* Ag5Ba2Ga5 [Amm2, orthorhombic]: r2SCAN spectral extent of optical hyperbolicity 0.00 eV, mean imaginary dielectric constant ε₂ due to interband transitions at wavelengths of 800 to 2500 nm 41
* Pd2Si [P4/nmm]: r2SCAN spectral extent of optical hyperbolicity 0.00 eV, mean imaginary dielectric constant ε₂ due to interband transitions at wavelengths of 800 to 2500 nm 32
* Ge5La [Immm, orthorhombic]: r2SCAN spectral extent of optical hyperbolicity 0.00 eV, mean imaginary dielectric constant ε₂ due to interband transitions at wavelengths of 800 to 2500 nm 41
* AlGaMg [P-6m2, hexagonal]: r2SCAN spectral extent of optical hyperbolicity 0.00 eV, mean imaginary dielectric constant ε₂ due to interband transitions at wavelengths of 800 to 2500 nm 59